Task: estimate the r2SCAN meta-GGA result for PbHgCu₂S₄ in I4̄2m (at the lattice parameters of Cu₂HgGeS₄).
Answer: frequency of the lowest Γ-point optical mode (negative values denote imaginary frequencies) 23.94 cm-1

Q: What does r²SCAN+D3(BJ)-ATM give for Bi substituting for Mg (site 2 of 2) in Mg3HgS4 in Pmn21 (1 in 12)?
A: The theoretical widest band gap in the vicinity of the Fermi level is 1.305 eV and the theoretical electronic gap between occupied and empty levels is 0.595 eV.